First-principles data

[PET-OMat-S (machine-learned potential)] Sc₂PdRh (No. 123): cell volume = 280.9 Å³, number of formula units Z = 4, volume per atom = 17.56 Å³
[PET-OMAD-S (machine-learned potential)] La₂YScGa₄ (No. 123): cell volume = 180.7 Å³, number of atoms in the cell = 8, volume per atom = 22.58 Å³
[r²SCAN+rVV10] CsKGeS₃ (No. 12): cell volume = 726.0 Å³, number of atoms in the cell = 24
[PBE+U] EuAl₂Ge (No. 62): cell volume (16 atoms) = 359.4 Å³, volume per atom = 22.46 Å³
[vdW-DF] Al₂NAs (No. 156): cell volume (Z = 1) = 68.44 Å³
[r²SCAN0] CdHg4S2Se3 (Imm2): cell volume = 548.2 Å³, number of formula units Z = 2
[r²SCAN+U] Na₄CoO₃ (No. 9): cell volume (32 atoms) = 464.0 Å³, volume per atom = 14.50 Å³
[PBEsol] Fe2GeN4 (Fd-3m): cell volume (Z = 8) = 511.2 Å³
[PBEsol] TaSbRh6 (P4/mmm): cell volume = 116.5 Å³, number of formula units Z = 1
[PBEsol] RbCsAg₄P₂ (No. 119): cell volume = 499.9 Å³, number of formula units Z = 2, volume per atom = 31.25 Å³
[r2SCAN] ScHfZr4Si4 (P4/m): cell volume = 186.5 Å³, number of formula units Z = 1
[PET-OMAD-S (machine-learned potential)] MgZnTe₂ (No. 160): cell volume (hexagonal axes) = 367.1 Å³, number of formula units Z = 3